Q: What does DFT-r2SCAN give for the yttrium zirconium iridium oxide YZrIrO$_6$ (P321, #150)?
A: The conventional cell volume (Z = 3) is 342.4 Å³ and the volume per atom is 12.68 Å³.